Computed values

r2SCAN+rVV10 run on BaGeSe₄Sr (No. 11) finished: E_f = -1.56 eV atom⁻¹
r2SCAN meta-GGA run on intermetallic Ca₅Rh₁₂Ga₇ (No. 166) finished: E_f = -0.69 eV atom⁻¹
r2SCAN+U run on BaTi₂O₄ (barium titanium oxide) (No. 51) finished: E_f = -3.09 eV atom⁻¹
r2SCAN meta-GGA run on BaS₅Si₂ (No. 122) finished: E_f = -1.29 eV atom⁻¹
HSE06 hybrid DFT run on intermetallic Mg₄RhNi (No. 97) finished: E_f = -0.35 eV atom⁻¹
revPBE run on SrMgSnSe₄ (strontium magnesium tin selenide) (No. 43) finished: E_f = -1.07 eV atom⁻¹
r2SCAN+rVV10 run on SnP2O3Cl8 (P-1) finished: E_f = -1.43 eV atom⁻¹
DFT-LDA run on AlCu₂InS₂Se₂ (No. 1) (remark: doubtful: it includes the strain energy of another functional's geometry) finished: E_f = -0.61 eV atom⁻¹
optB88-vdW run on Mg4ZnS2Se3 (Imm2) (remark: doubtful: it includes the strain energy of another functional's geometry) finished: E_f = -1.34 eV atom⁻¹
r2SCAN meta-GGA run on Na₄SiS₄ (sodium orthothiosilicate) (No. 114) finished: E_f = -1.26 eV atom⁻¹
HSE06 hybrid DFT run on In₂NOY₆ (No. 225) finished: E_f = -1.34 eV atom⁻¹
MACE-MPA-0 (machine-learned potential) run on SnGe₇ (tin germanide) (No. 115) finished: E_f = 0.03 eV atom⁻¹